Task: estimate the r2SCAN+U result for AgCl6MnV (P-31c).
Answer: magnetisation μ_0M 0.39 T

Task: estimate the r²SCAN result for Fe4Ni15Sn (P4/mmm).
Answer: magnetisation μ_0M 1.15 T and DOS spin polarization at E_F -51 %